Simulation summary

Task: estimate the PET-OMAD-S (machine-learned potential) result for Ge2Si (I4/mmm).
Answer: volume of the conventional unit cell (Z = 2) 102.5 Å³